Crystal  Space group  Case  Functional  Workfunction [eV]
Sc3Ir4Al  Pmmm  (010) surface, ending in ScIr2Al over Sc2Ir2  r²SCAN  4.5
Ti2Nb3N5(001)  C2/m, monoclinic  9.7 Å film  HSE  3.1
AuCuIn4  P4/mmm  (101) surface, 7.4 Å film  HSE  3.9
AgTe  Fm-3m  (100) surface  r2SCAN+rVV10  5.0
Sc6FeGa2(11-20)  P-62m, hexagonal  outermost layer 2 Sc, subsurface FeGa2  r²SCAN  3.2
TaRhGa(10-12)  P6_3/mmc, hexagonal  -  r²SCAN  4.5
In2Se  P-3m1  (0001) surface  r2SCAN+rVV10  3.8
NbW3(110)  Fm-3m, cubic  9.0 Å film  MS-PBEl  4.6